Compound	Space group	Functional	Magnetization M [μ_B/atom]
Cu₂MnO₆Ti	P1	r2SCAN+U	0.00
F₆InNaW	P-31c	r2SCAN+U	0.22
Ba5Mn5O14	Ama2	r2SCAN+U	0.00
La2Pd6P3	P-62m	DFT-PBEsol	0.00
ZnGeAs2	P-4m2	r2SCAN+rVV10	0.00
Al₃Hf₂Ir	P6₃/mmc	DFT (r2SCAN)	0.20
Cl₇Fe₂Li₂	C2/m	r2SCAN+U+rVV10	0.00
CrO₄RbSn	Pm	r2SCAN+U	0.00
Li₂MgO₂	P4₂/nmc	hybrid DFT (HSE06)	0.00
LiMnO₄V	Cmcm	r2SCAN+U	0.00
CrK₂O₄Rb	Fmm2	r2SCAN+U	0.00
NiO₂₄P₆Sn₂Ti₃	R3	r2SCAN+U	0.06